Calculated properties

| formula | space group | method | result |
|---|---|---|---|
| NbVMo | I4mm | DFT-PBEsol | unit-cell volume 91.16 Å³; number of atoms in the cell 6; volume per atom 15.19 Å³ |
| Cs<sub>2</sub>MgI<sub>4</sub> | I4/mmm | DFT-PBEsol | unit-cell volume (Z = 2) 624.5 Å³ |
| Cs<sub>2</sub>NaAlF<sub>6</sub> | Fm-3m | DFT (r2SCAN) | unit-cell volume 635.6 Å³; number of formula units Z 4; volume per atom 15.89 Å³ |
| WMoRh<sub>6</sub> | P-6m2 | DFT (r2SCAN) | unit-cell volume 113.6 Å³; number of formula units Z 1 |